First-principles data

crystal, symmetry, functional, result, measured
MgRh₁₄Ir, No. 123, r2SCAN, hull distance 17 meV atom⁻¹; cohesive energy Ec 5.38 eV atom⁻¹; total DOS at the Fermi energy 1.06 per eV per atom; band value of the electronic specific heat coefficient 39.8 mJ/(mol K²); crystallographic density Dx 12.43 g/cm^3; E_form (SOC) -0.075 eV atom⁻¹, -
CaLaCu₂, No. 225, r2SCAN, hull distance 50 meV atom⁻¹; cohesive energy Ec 3.55 eV atom⁻¹; total DOS at the Fermi energy 0.71 per eV per atom; band value of the electronic specific heat coefficient 6.68 mJ/(mol K²); crystallographic density Dx 5.52 g/cm^3, -
ThBC, No. 91, r2SCAN, hull distance 0.0 meV atom⁻¹; cohesive energy Ec 7.16 eV atom⁻¹; total DOS at the Fermi energy 0.33 per eV per atom; band value of the electronic specific heat coefficient 2.31 mJ/(mol K²); crystallographic density Dx 9.29 g/cm^3; E_form (SOC) -0.581 eV atom⁻¹, density 9.47 g/cm³ (from unit cell)
BaAu₂Sn₂, No. 139, r2SCAN, hull distance 46 meV atom⁻¹; cohesive energy Ec 3.68 eV atom⁻¹; total DOS at the Fermi energy 0.41 per eV per atom; band value of the electronic specific heat coefficient 4.85 mJ/(mol K²); crystallographic density Dx 9.63 g/cm^3; E_form (SOC) -0.604 eV atom⁻¹, -